We ran r2SCAN0 on Mg2TiO4 (magnesium orthotitanate) (space group Imma, No. 74) ((010) in-plane biaxial strain of -2.4%, no out-of-plane cell relaxation) and found that its theoretical smallest direct gap is 6.231 eV. When NbI5 (niobium pentaiodide) (space group P-1, No. 2) (at 8 GPa) is calculated with HSE06+D3(BJ), the theoretical smallest direct gap is 0.741 eV and the direction-averaged hole mass mh (harmonic mean) is 0.306 m_0. We ran HSE on Y2ScInN4 (space group C2/m, No. 12) and found that its theoretical smallest direct gap is 2.445 eV. When Ag2HgSiS2Te2 (space group C2, No. 5) is calculated with TPSS, the theoretical smallest direct gap is 0.531 eV. We ran N12-SX on Mg2AlGa3O8 (space group R-3m, No. 166) and found that its theoretical smallest direct gap is 5.698 eV. We ran HSE12 on the (010) surface of Al3PAs2 (space group Cmc21) (10.3 Å film) and found that its theoretical smallest direct gap is 2.702 eV. When Cd2Zn3S3Se2 (space group R3m, No. 160) is calculated with M08-SO, the theoretical smallest direct gap is 3.477 eV. When YSc2GaN4 (space group Cmmm, No. 65) (under biaxial strain of -0.8% in the (001) plane) is calculated with r²SCAN, the theoretical smallest direct gap is 0.847 eV.